Q: What does r2SCAN+rVV10 give for MoP2 [Cmc21] (+2% biaxial strain in the (100) plane)?
A: The volume is 15 Å³ per atom.

Q: What does HSE06 + spin-orbit coupling give for rock-salt YN [Fm-3m]?
A: The undoped conductivity over relaxation time (600 K) is 0.00027 ×10¹⁸ per Ω m s and the undoped conductivity over relaxation time (900 K) is 0.017 ×10¹⁸ per Ω m s.

Q: What does r²SCAN give for a chemically disordered alloy of TixHf1−xCuSn (x = 0.5) [#186]?
A: The volume is 18 Å³ per atom.

Q: What does r²SCAN give for Mn3Co4Al [Im-3m]?
A: The volume is 11 Å³ per atom.